crystal	space group	system	experiment	theory	result
Ca2LaAu3	Cmmm	-	-	r²SCAN	formation energy relative to the convex hull 36 meV/atom; E_coh per atom 3.90 eV per atom; N(EF) 0.59 per eV per atom; bare electronic specific heat coefficient γ 8.40 mJ/(mol K²); crystallographic density Dx 9.10 g/cm^3; E_form (SOC) -0.847 eV per atom
B2 YZn	Pm-3m	at 0.5 GPa	-	GGA-PBEsol	linear CTE α_avg (300 K) 11.76 ×10⁻⁶ K⁻¹; mode-averaged Grüneisen parameter at T = 300 K 1.248; Cp(300 K) 50.56 J/(mol K); absolute entropy at 298.15 K 83.52 J/(mol K)
zirconium nitride (ZrN)	P6_3/mmc	-	ZrN (B1 (NaCl), Fm-3m): linear thermal expansion coefficient = 7.2 10⁻⁶/K; ZrN (Fm-3m): linear thermal expansion coefficient = 7.24 10⁻⁶/K (293 to 1373 K, 4.4% porosity); ZrN (cubic, Fm-3m): linear thermal expansion coefficient = 7.2 10⁻⁶/K (293 to 1273 K); ZrN (rock salt, Fm-3m): heat capacity = 39.6 J/(mol K)	GGA-PBEsol	lowest q = 0 optical phonon frequency ν_opt (minus sign if imaginary) 180.2 1/cm; linear CTE α_avg (300 K) 5.807 ×10⁻⁶ K⁻¹; CTE perpendicular to c at 300 K 5.432 ×10⁻⁶ K⁻¹; linear expansion coefficient α∥c at 300 K 6.557 ×10⁻⁶ K⁻¹; mode-averaged Grüneisen parameter at T = 300 K 1.696; Cp(300 K) 38.96 J/(mol K)
SrMg4In8	I4/mmm	-	-	r²SCAN	formation energy relative to the convex hull 26 meV/atom; E_coh per atom 2.35 eV per atom; N(EF) 0.38 per eV per atom; bare electronic specific heat coefficient γ 11.6 mJ/(mol K²); crystallographic density Dx 5.59 g/cm^3
Ba6Ru2ON6	R-3	-	-	r²SCAN	formation energy relative to the convex hull 0.0 meV/atom; E_coh per atom 4.70 eV per atom; N(EF) 0.33 per eV per atom; bare electronic specific heat coefficient γ 11.6 mJ/(mol K²); crystallographic density Dx 5.79 g/cm^3
Sr2Rh4NiBi3	P-4m2	on the lattice of Sr2Rh4NiSb3	-	PBEsol+DMFT	linear specific heat coefficient γ 24.66 mJ/(mol K²)
TiMoS2Te2	P3m1	-	-	PBEsol+DMFT	linear specific heat coefficient γ 7.194 mJ/(mol K²)
LuBi2O4Br	P4/mmm	-	-	r²SCAN	lattice vibrational entropy at 50 K 29.6 J/(mol K); lattice vibrational entropy at 100 K 81.6 J/(mol K); lattice vibrational entropy at 200 K 166.4 J/(mol K); lattice vibrational entropy at 298 K 230.4 J/(mol K); lattice vibrational entropy at 600 K 357.6 J/(mol K); lattice vibrational entropy at 1000 K 456.8 J/(mol K)
ZrZn8	I4/mmm	-	-	r²SCAN	formation energy relative to the convex hull 86 meV/atom; E_coh per atom 2.05 eV per atom; N(EF) 0.35 per eV per atom; bare electronic specific heat coefficient γ 7.38 mJ/(mol K²); crystallographic density Dx 7.49 g/cm^3
Sc3Pt8Al19	P6_3/mmc	element: Sc	-	a learned potential, harmonic, at constant volume, without any electrons' part, on a structure that the potential relaxed and DFT didn't	harmonic phonon heat capacity at 298 K calculated with a machine-learned potential 669 J/(mol K)
HfV3C2As2	P3m1	-	-	r²SCAN	formation energy relative to the convex hull 53 meV/atom; E_coh per atom 5.88 eV per atom; N(EF) 0.31 per eV per atom; bare electronic specific heat coefficient γ 5.76 mJ/(mol K²); crystallographic density Dx 8.24 g/cm^3; E_form (SOC) -0.709 eV per atom
Fe3Al2Si	P-3m1	+2% biaxial strain in the (0001) plane	-	PBEsol+DMFT	linear specific heat coefficient γ 23.172 mJ/(mol K²)
ZrW2MoN2	P4mm	-	-	PBEsol+DMFT	linear specific heat coefficient γ 10.188 mJ/(mol K²)
BaLa5Se8	I-4	-	-	r2SCAN+rVV10	formation energy relative to the convex hull 7 meV/atom; E_coh per atom 5.56 eV per atom; N(EF) 0.65 per eV per atom; bare electronic specific heat coefficient γ 21.6 mJ/(mol K²); crystallographic density Dx 6.34 g/cm^3
Co2WSi2	Fmmm	-	-	PBEsol+DMFT	linear specific heat coefficient γ 10.180 mJ/(mol K²)
Sr2TcO4	I4/mmm	-	-	r²SCAN	Cv (T = 50 K) 28.0 J/(mol K); Cv (T = 100 K) 72.1 J/(mol K); Cv (T = 200 K) 121.1 J/(mol K); Cv (T = 298 K) 143.5 J/(mol K); Cv (T = 600 K) 165.2 J/(mol K); Cv (T = 1000 K) 170.8 J/(mol K)
MnFe4Co	P3m1	-	-	PBEsol+DMFT	linear specific heat coefficient γ 26.964 mJ/(mol K²)
YFe2Ga2C	P4/mmm	-	-	PBEsol+DMFT	linear specific heat coefficient γ 18.318 mJ/(mol K²)
Pb2HfNbO6	P4/mmm	P4/mmm configuration, 67% heteroatomic pairs	-	PBEsol+DMFT	linear specific heat coefficient γ 19.17 mJ/(mol K²)
Y2Fe2Sn2C	C2/m	-	-	r²SCAN	formation energy relative to the convex hull 72 meV/atom; E_coh per atom 4.95 eV per atom; N(EF) 0.33 per eV per atom; bare electronic specific heat coefficient γ 5.46 mJ/(mol K²); crystallographic density Dx 6.67 g/cm^3; E_form (SOC) -0.417 eV per atom
double perovskite Sr2MnMoO6	P2_1/c	-	-	r2SCAN+U	Cv (T = 50 K) 41 J/(mol K); Cv (T = 100 K) 100 J/(mol K); Cv (T = 200 K) 170 J/(mol K); Cv (T = 298 K) 203 J/(mol K); Cv (T = 600 K) 235 J/(mol K); Cv (T = 1000 K) 244 J/(mol K)
Y2Sc2Si2N	I4/mmm	-	-	r²SCAN	formation energy relative to the convex hull 0.0 meV/atom; E_coh per atom 5.58 eV per atom; N(EF) 0.62 per eV per atom; bare electronic specific heat coefficient γ 10.15 mJ/(mol K²); crystallographic density Dx 4.06 g/cm^3
Fe4Pd15Te	P4/mmm	-	-	r²SCAN	formation energy relative to the convex hull 32 meV/atom; E_coh per atom 4.28 eV per atom; N(EF) 0.61 per eV per atom; bare electronic specific heat coefficient γ 29.0 mJ/(mol K²); crystallographic density Dx 10.87 g/cm^3; E_form (SOC) -0.152 eV per atom
Y4Pd	I-42d	-	-	r²SCAN	formation energy relative to the convex hull 95 meV/atom; E_coh per atom 4.41 eV per atom; N(EF) 0.91 per eV per atom; bare electronic specific heat coefficient γ 10.70 mJ/(mol K²); crystallographic density Dx 5.04 g/cm^3
Cu5SiSb	P4/mmm	-	-	r²SCAN	formation energy relative to the convex hull 101 meV/atom; E_coh per atom 3.77 eV per atom; N(EF) 0.23 per eV per atom; bare electronic specific heat coefficient γ 3.71 mJ/(mol K²); crystallographic density Dx 7.88 g/cm^3; E_form (SOC) 0.045 eV per atom
Hf2TiC3	I4/mmm	fixed Hf2ZrC3 cell	-	PBEsol+DMFT	linear specific heat coefficient γ 2.106 mJ/(mol K²)
RhPtBi2	P-3m1	-	-	r²SCAN	formation energy relative to the convex hull 6 meV/atom; E_coh per atom 4.15 eV per atom; N(EF) 0.51 per eV per atom; bare electronic specific heat coefficient γ 4.80 mJ/(mol K²); crystallographic density Dx 13.51 g/cm^3; E_form (SOC) -0.129 eV per atom
ZrSn2	P6_222	-	-	harmonic phonons in HSE06 (as a correction to r2SCAN's)	upper edge divided by lower edge of the lowest-frequency gap in the HSE06 phonon spectrum (set to 1 without a gap) 1; harmonic ZPVE at the HSE06 level 24.2 meV/atom; vibrational contribution to the entropy at T = 298 K at the HSE06 level 114.9 J/(mol K); isochoric phonon heat capacity at 298 K (harmonic, HSE06 hybrid functional) 72.3 J/(mol K)
Al3As2Sb	P3m1	-	-	r²SCAN	lowest q = 0 optical phonon frequency ν_opt (minus sign if imaginary) 57.30 1/cm; linear CTE α_avg (300 K) 4.373 ×10⁻⁶ K⁻¹; CTE perpendicular to c at 300 K 4.595 ×10⁻⁶ K⁻¹; linear expansion coefficient α∥c at 300 K 3.930 ×10⁻⁶ K⁻¹; mode-averaged Grüneisen parameter at T = 300 K 0.603; Cp(300 K) 133.86 J/(mol K)
La3Mg3Ir2Pd	P-62m	-	-	r²SCAN	formation energy relative to the convex hull 0.0 meV/atom; E_coh per atom 4.59 eV per atom; N(EF) 0.59 per eV per atom; bare electronic specific heat coefficient γ 12.51 mJ/(mol K²); crystallographic density Dx 7.91 g/cm^3; E_form (SOC) -0.651 eV per atom
VCuAs	P4/nmm	-	-	PBEsol+DMFT	linear specific heat coefficient γ 5.793 mJ/(mol K²)
CuAgZn6	P-6m2	-	-	r²SCAN	formation energy relative to the convex hull 17 meV/atom; E_coh per atom 2.00 eV per atom; N(EF) 0.21 per eV per atom; bare electronic specific heat coefficient γ 3.84 mJ/(mol K²); crystallographic density Dx 8.37 g/cm^3